trigonal SrMg2Bi2 [P-3m1, no. 164], Li incorporated on the Mg sublattice, Δμ at the growth limit of lowest defect ΔH_f / r²SCAN+rVV10 with HSE06 band edges / formation energy in the 0 charge state with the Fermi level at the valence band maximum 0.49 eV / formation energy in the -1 charge state with the Fermi level at the valence band maximum 0.51 eV
orthorhombic La2PtZn3 [Pmm2, no. 25] / r²SCAN / unscreened Drude plasma energy 3.58 eV / unscreened plasma energy (minimum over polarisation directions) 2.98 eV / lowest plasmon frequency 12.16 eV / −ε_1/ε_2 at 633 nm 0.89 / solar absorptance at zero transmittance 33 % / fraction of daylight transmitted by a 10-nm-thick film 39 %